Calculated properties

According to MACE-MPA-0 (machine-learned potential), wurtzite BeO has a unit cell volume (4 atoms) of 28.28 Å³.

At the DFT (r2SCAN) level, hexagonal MoS3 in P6_3 shows a cell volume (8 atoms) of 170.0 Å³.

According to revPBE, rhombohedral AlMo in R-3m has a cell volume V (hexagonal axes) of 94.68 Å³, a number of atoms in the cell of 6 and a volume per atom of 15.78 Å³.

According to vdW-DF-cx, face-centered cubic Pd has a unit cell volume (4 atoms) of 58.68 Å³.

According to PET-OMat-S (machine-learned potential), cubic AlAuZr in F-43m has a unit cell volume of 253.0 Å³ and a number of atoms in the cell of 12.

At the hybrid DFT (HSE06) level, tetragonal VZr in P4/nmm shows a volume of the unit cell of 72.78 Å³, a number of atoms in the cell of 4 and a volume per atom of 18.19 Å³.

According to DFT (r2SCAN), monoclinic In2Ni4Au3 in C2/m has a volume of the conventional unit cell (Z = 2) of 266.7 Å³.

At the revPBE level, rhombohedral perovskite NbKO3 shows a volume of the conventional unit cell (hexagonal axes, 15 atoms) of 208.5 Å³ and a volume per atom of 13.90 Å³.

According to DFT (r2SCAN), tetragonal Cu4Sc2Lu2O4SeS3 in I4mm has a cell volume V (Z = 2) of 462.8 Å³.

According to DFT (r2SCAN), trigonal InB3P3As in P3m1 has a conventional cell volume (8 atoms) of 125.1 Å³.

According to DFT-PBEsol, La3Au3Sb4 in I-43d has a cell volume (40 atoms) of 1023 Å³.

At the r2SCAN+D4 level, C14 Os2La shows a conventional cell volume of 228.5 Å³ and a number of formula units Z of 4.

According to DFT (r2SCAN), K2Hf2O5 in Pnna has a unit cell volume of 540.4 Å³ and a number of formula units Z of 4.

At the DFT (r2SCAN) level, hexagonal NbC in P-6m2 shows a conventional cell volume (Z = 1) of 23.20 Å³.

At the hybrid DFT (HSE06) level, monoclinic Zn2Ca3P4 in C2/m shows a conventional cell volume of 368.7 Å³, a number of formula units Z of 2 and a volume per atom of 20.48 Å³.

According to vdW-DF-cx, trigonal AlY3Mg2 in P-3m1 has a volume of the unit cell of 152.3 Å³, a number of atoms in the cell of 6 and a volume per atom of 25.39 Å³.

According to DFT (r2SCAN), monoclinic KSb5S8 in Pc has a unit cell volume of 1520 Å³ and a number of atoms in the cell of 56.

At the DFT (r2SCAN) level, orthorhombic Al17CoZr36C18 in Amm2 shows a volume of the conventional unit cell (144 atoms) of 2497 Å³.

According to HSE06+D3, tetragonal ZnCuAgGeTe4 in I-4 has a unit cell volume (16 atoms) of 441.0 Å³.

According to r2SCAN+SOC, tetragonal NaFrH2 in P4/nmm has a unit cell volume of 186.9 Å³ and a number of formula units Z of 2.

At the PET-OMAD-S (machine-learned potential) level, AlGa3N4 in P3m1 shows a unit-cell volume (8 atoms) of 89.25 Å³ and a volume per atom of 11.16 Å³.

According to DFT-PBEsol, tetragonal BiTlGe2N4 in I-4 has a unit cell volume (Z = 2) of 235.7 Å³ and a volume per atom of 14.73 Å³.

According to DFT (r2SCAN), orthorhombic Th3PN6 in Cmc2_1 has a volume of the conventional unit cell (40 atoms) of 605.6 Å³.

According to BEEF-vdW, bromargyrite (AgBr) has a volume of the unit cell of 209.7 Å³ and a number of atoms in the cell of 8.